We ran r²SCAN on ScHfTi2P2 [I4mm] and found that its unit cell volume (Z = 2) is 195.1 Å³.

When ordered LaSe0.5S0.5 [P4/mmm] is calculated with PBEsol, the unit cell volume (4 atoms) is 103.6 Å³ and the volume per atom is 25.90 Å³.